Ag2F3 in R-3c
functional: r2SCAN
formation energy from the elements: -1.2 eV/atom

monoclinic CuRbTe₃ in C2/c
functional: HSE06
formation energy from the elements: -0.4 eV/atom